Formula & Space group & Method & Result \\
\hline
PuKRb2Cl6 & No. 14 & r2SCAN+U & mean Bader basin volume (Rb) 29.8 Å³; mean Bader basin volume (K) 21.2 Å³; mean Bader basin volume (Pu) 20.4 Å³; mean Bader basin volume (Cl) 38.0 Å³ \\
FePd2Pt & P21/m & DFT-r2SCAN & states at Fermi level with spin-orbit coupling 0.56 per eV per atom \\